Cu2GaAlO4 (P-3m1), temperature: 300 / PBEsol / lattice thermal conductivity in its best direction at 300 K by the Boltzmann equation in PBEsol: 48.86 W/(m K) / mean lattice thermal conductivity with one isotope of each element at 300 K by the Boltzmann equation in PBEsol: 37.13 W/(m K) / share of the heat-carrying phonons' scattering that is by four-phonon collisions at 300 K by the Boltzmann equation in PBEsol: 9.0 % / free path beyond which half of the heat is carried at 300 K by the Boltzmann equation in PBEsol: 137.2 nm / lattice thermal conductivity along a at 300 K by the Boltzmann equation in PBEsol: 30.36 W/(m K) / lattice thermal conductivity along b at 300 K by the Boltzmann equation in PBEsol: 30.36 W/(m K)